DFT results

formula	symmetry	functional	result
La6Se5	C2/m	r2SCAN+rVV10	unscreened Drude plasma energy 2.68 eV; lowest principal unscreened plasma frequency 2.26 eV; energy of the lowest-lying plasmon 11.57 eV; plasmonic figure of merit −ε′/ε″ at 633 nm 0.47; absorptance averaged over the solar spectrum in the opaque limit 47 %; visible light transmittance of a 10 nm film 62 %
L21 Au2CuAl	-	DFT-r2SCAN	unscreened Drude plasma energy 9.13 eV; plasmonic figure of merit −ε′/ε″ at 633 nm 1.6; absorptance averaged over the solar spectrum in the opaque limit 22 %; visible light transmittance of a 10 nm film 39 %; mean imaginary part of the interband dielectric function from 800 to 2500 nm 9.2
La3SnN2	Pmmn	r2SCAN+rVV10	unscreened Drude plasma energy 2.35 eV; lowest principal unscreened plasma frequency 1.04 eV; energy of the lowest-lying plasmon 12.18 eV; absorptance averaged over the solar spectrum in the opaque limit 63 %; visible light transmittance of a 10 nm film 37 %; hyperbolic bandwidth 0.28 eV
Ba2Zn2Si3	Cmcm	DFT-r2SCAN	unscreened Drude plasma energy 2.46 eV; lowest principal unscreened plasma frequency 1.26 eV; energy of the lowest-lying plasmon 12.18 eV; absorptance averaged over the solar spectrum in the opaque limit 50 %; visible light transmittance of a 10 nm film 16 %; hyperbolic bandwidth 0.00 eV
1T-CrSe2	-	r2SCAN+rVV10	unscreened Drude plasma energy 3.99 eV; lowest principal unscreened plasma frequency 3.27 eV; energy of the lowest-lying plasmon 20.86 eV; absorptance averaged over the solar spectrum in the opaque limit 56 %; visible light transmittance of a 10 nm film 46 %; hyperbolic bandwidth 0.00 eV
CaNiPtGe2	I-4m2	DFT-r2SCAN	unscreened Drude plasma energy 5.03 eV; lowest principal unscreened plasma frequency 4.98 eV; energy of the lowest-lying plasmon 15.58 eV; plasmonic figure of merit −ε′/ε″ at 633 nm 0.29; absorptance averaged over the solar spectrum in the opaque limit 41 %; visible light transmittance of a 10 nm film 42 %
FeNi3Zn2	P4/mmm	DFT-r2SCAN	unscreened Drude plasma energy 4.85 eV; lowest principal unscreened plasma frequency 4.56 eV; energy of the lowest-lying plasmon 12.15 eV; plasmonic figure of merit −ε′/ε″ at 633 nm 0.48; absorptance averaged over the solar spectrum in the opaque limit 34 %; visible light transmittance of a 10 nm film 27 %
Ti2SnC MAX phase	P63/mmc	DFT-r2SCAN	unscreened Drude plasma energy 4.63 eV; lowest principal unscreened plasma frequency 3.27 eV; energy of the lowest-lying plasmon 16.18 eV; absorptance averaged over the solar spectrum in the opaque limit 47 %; visible light transmittance of a 10 nm film 25 %; hyperbolic bandwidth 0.00 eV
Li2La3Pb4	C2/m	DFT-r2SCAN	unscreened Drude plasma energy 2.31 eV; lowest principal unscreened plasma frequency 1.96 eV; energy of the lowest-lying plasmon 12.19 eV; absorptance averaged over the solar spectrum in the opaque limit 50 %; visible light transmittance of a 10 nm film 24 %; hyperbolic bandwidth 0.00 eV
ThCrB4	Pbam	DFT-r2SCAN	unscreened Drude plasma energy 2.41 eV; lowest principal unscreened plasma frequency 1.72 eV; energy of the lowest-lying plasmon 17.81 eV; absorptance averaged over the solar spectrum in the opaque limit 53 %; visible light transmittance of a 10 nm film 28 %; hyperbolic bandwidth 0.00 eV
TiTe3	P21/m	r2SCAN+rVV10	unscreened Drude plasma energy 3.62 eV; lowest principal unscreened plasma frequency 0.81 eV; energy of the lowest-lying plasmon 17.38 eV; absorptance averaged over the solar spectrum in the opaque limit 51 %; visible light transmittance of a 10 nm film 26 %; hyperbolic bandwidth 0.35 eV
Ca4AuN2	Cmcm	DFT-r2SCAN	unscreened Drude plasma energy 2.83 eV; lowest principal unscreened plasma frequency 1.08 eV; energy of the lowest-lying plasmon 9.82 eV; interband transition threshold 0.81 eV; absorptance averaged over the solar spectrum in the opaque limit 65 %; visible light transmittance of a 10 nm film 48 %
Sc2IrZn	P4/mmm	DFT-r2SCAN	unscreened Drude plasma energy 4.49 eV; lowest principal unscreened plasma frequency 4.04 eV; energy of the lowest-lying plasmon 14.10 eV; absorptance averaged over the solar spectrum in the opaque limit 45 %; visible light transmittance of a 10 nm film 30 %; hyperbolic bandwidth 0.00 eV
KNiAs	C2/m	r2SCAN+rVV10	unscreened Drude plasma energy 2.01 eV; lowest principal unscreened plasma frequency 1.33 eV; energy of the lowest-lying plasmon 11.92 eV; absorptance averaged over the solar spectrum in the opaque limit 62 %; hyperbolic bandwidth 1.60 eV
Sr3Pt2Ge2	Immm	DFT-r2SCAN	unscreened Drude plasma energy 2.80 eV; lowest principal unscreened plasma frequency 1.68 eV; energy of the lowest-lying plasmon 11.75 eV; plasmonic figure of merit −ε′/ε″ at 633 nm 0.01; absorptance averaged over the solar spectrum in the opaque limit 47 %
Ca2Rh2As	C2/c	DFT-r2SCAN	unscreened Drude plasma energy 2.25 eV; lowest principal unscreened plasma frequency 1.41 eV; energy of the lowest-lying plasmon 11.19 eV; plasmonic figure of merit −ε′/ε″ at 633 nm 0.05; absorptance averaged over the solar spectrum in the opaque limit 49 %; visible light transmittance of a 10 nm film 32 %
Hf4Zn2In5	P2/m	DFT-r2SCAN	unscreened Drude plasma energy 2.49 eV; lowest principal unscreened plasma frequency 1.81 eV; energy of the lowest-lying plasmon 14.02 eV; absorptance averaged over the solar spectrum in the opaque limit 45 %; visible light transmittance of a 10 nm film 19 %; hyperbolic bandwidth 0.00 eV
LaFeCoP2	I-4m2	DFT-r2SCAN	unscreened Drude plasma energy 3.78 eV; lowest principal unscreened plasma frequency 3.66 eV; energy of the lowest-lying plasmon 16.40 eV; absorptance averaged over the solar spectrum in the opaque limit 46 %; visible light transmittance of a 10 nm film 24 %; hyperbolic bandwidth 0.00 eV
Mo3Ni	Cmmm	DFT-r2SCAN	unscreened Drude plasma energy 6.70 eV; lowest principal unscreened plasma frequency 5.85 eV; energy of the lowest-lying plasmon 11.16 eV; plasmonic figure of merit −ε′/ε″ at 633 nm 0.04; absorptance averaged over the solar spectrum in the opaque limit 33 %; visible light transmittance of a 10 nm film 13 %
CaPd2Al2	P4/nmm	DFT-r2SCAN	unscreened Drude plasma energy 5.29 eV; lowest principal unscreened plasma frequency 4.38 eV; energy of the lowest-lying plasmon 11.31 eV; plasmonic figure of merit −ε′/ε″ at 633 nm 1.6; absorptance averaged over the solar spectrum in the opaque limit 24 %; visible light transmittance of a 10 nm film 40 %
La2CuAg	Pmc21	DFT-r2SCAN	unscreened Drude plasma energy 2.36 eV; lowest principal unscreened plasma frequency 2.05 eV; energy of the lowest-lying plasmon 10.92 eV; plasmonic figure of merit −ε′/ε″ at 633 nm 0.69; absorptance averaged over the solar spectrum in the opaque limit 37 %; visible light transmittance of a 10 nm film 36 %
Sr7Pd2Ag2	Imm2	DFT-r2SCAN	unscreened Drude plasma energy 2.67 eV; lowest principal unscreened plasma frequency 2.58 eV; energy of the lowest-lying plasmon 6.42 eV; plasmonic figure of merit −ε′/ε″ at 633 nm 0.96; absorptance averaged over the solar spectrum in the opaque limit 39 %; visible light transmittance of a 10 nm film 52 %
Y4C2BiSb	P-6m2	DFT-r2SCAN	unscreened Drude plasma energy 4.21 eV; lowest principal unscreened plasma frequency 0.66 eV; energy of the lowest-lying plasmon 15.48 eV; absorptance averaged over the solar spectrum in the opaque limit 47 %; hyperbolic bandwidth 0.17 eV
Sc2Mg2CuAgAu2	P-4m2	DFT-r2SCAN	unscreened Drude plasma energy 5.61 eV; lowest principal unscreened plasma frequency 5.53 eV; energy of the lowest-lying plasmon 11.90 eV; plasmonic figure of merit −ε′/ε″ at 633 nm 0.82; absorptance averaged over the solar spectrum in the opaque limit 32 %; visible light transmittance of a 10 nm film 46 %
NbIr6Al5	Immm	DFT-r2SCAN	unscreened Drude plasma energy 4.60 eV; lowest principal unscreened plasma frequency 2.29 eV; absorptance averaged over the solar spectrum in the opaque limit 46 %; visible light transmittance of a 10 nm film 24 %; hyperbolic bandwidth 0.36 eV; mean imaginary part of the interband dielectric function from 800 to 2500 nm 21
Sc4AuAsSe2	P2/m	DFT-r2SCAN	unscreened Drude plasma energy 2.84 eV; lowest principal unscreened plasma frequency 2.72 eV; energy of the lowest-lying plasmon 16.28 eV; absorptance averaged over the solar spectrum in the opaque limit 55 %; visible light transmittance of a 10 nm film 44 %; hyperbolic bandwidth 0.00 eV
Ti2Ni9Ge	P4/mmm	DFT-r2SCAN	unscreened Drude plasma energy 1.85 eV; lowest principal unscreened plasma frequency 1.31 eV; energy of the lowest-lying plasmon 15.54 eV; plasmonic figure of merit −ε′/ε″ at 633 nm 0.25; absorptance averaged over the solar spectrum in the opaque limit 36 %; visible light transmittance of a 10 nm film 13 %
VRhIr6	P4/mmm	DFT-r2SCAN	unscreened Drude plasma energy 6.66 eV; lowest principal unscreened plasma frequency 6.26 eV; plasmonic figure of merit −ε′/ε″ at 633 nm 0.36; absorptance averaged over the solar spectrum in the opaque limit 25 %; visible light transmittance of a 10 nm film 8 %; hyperbolic bandwidth 0.00 eV
La4Ag3Au2	P-3m1	DFT-r2SCAN	unscreened Drude plasma energy 3.23 eV; lowest principal unscreened plasma frequency 2.69 eV; energy of the lowest-lying plasmon 10.76 eV; plasmonic figure of merit −ε′/ε″ at 633 nm 0.67; absorptance averaged over the solar spectrum in the opaque limit 38 %; visible light transmittance of a 10 nm film 35 %
Sc5Mg2Ni2Au	P4/mbm	DFT-r2SCAN	unscreened Drude plasma energy 2.84 eV; lowest principal unscreened plasma frequency 2.32 eV; energy of the lowest-lying plasmon 12.38 eV; plasmonic figure of merit −ε′/ε″ at 633 nm 0.30; absorptance averaged over the solar spectrum in the opaque limit 40 %; visible light transmittance of a 10 nm film 33 %
Y4PtSe2S	P2/m	DFT-r2SCAN	unscreened Drude plasma energy 2.77 eV; lowest principal unscreened plasma frequency 2.52 eV; energy of the lowest-lying plasmon 12.47 eV; absorptance averaged over the solar spectrum in the opaque limit 57 %; visible light transmittance of a 10 nm film 57 %; hyperbolic bandwidth 0.00 eV
YHf2Co2	I4/mmm	DFT-r2SCAN	unscreened Drude plasma energy 3.67 eV; lowest principal unscreened plasma frequency 3.50 eV; energy of the lowest-lying plasmon 12.27 eV; absorptance averaged over the solar spectrum in the opaque limit 46 %; visible light transmittance of a 10 nm film 19 %; hyperbolic bandwidth 0.00 eV